Calculated properties

## MoN$_{16}$Pa$_{15}$ [Im$\bar{3}$m]
r2SCAN results
net magnetic moment per formula unit: 0.00 μB

## Ag$_{2}$BrI [Pmmm]
r²SCAN+rVV10 results
net magnetic moment per formula unit: 0.00 μB

## Cd$_{2}$Ge$_{2}$NSb$_{3}$ [C2]
r2SCAN results
net magnetic moment per formula unit: 0.00 μB

## PSeU [P4/nmm]
LDA results
net magnetic moment per formula unit: 1.93 μB